DFT results

When the palladium (111)–cobalt disilicide (111) interface is calculated with r²SCAN+rVV10, the vertical distance across the interface is 1.83 Å.
When the molybdenum (110)–anatase-structured titanium dioxide (001) interface is calculated with r²SCAN+rVV10, the vertical distance across the interface is 1.38 Å.
We ran r²SCAN+rVV10 on the tungsten (110)–zinc fluoride (110) interface and found that its vertical distance across the interface is 2.07 Å.
We ran r²SCAN+rVV10 on the ruthenium aluminide (110)–dititanium nitride (111) interface and found that its vertical distance across the interface is 2.17 Å.